We ran PET-OMAD-S+D3(BJ) (machine-learned potential) on cubic ordered AlAs0.75P0.25 in P-43m and found that its unit cell volume (8 atoms) is 173.1 Å³ and its volume per atom is 21.64 Å³.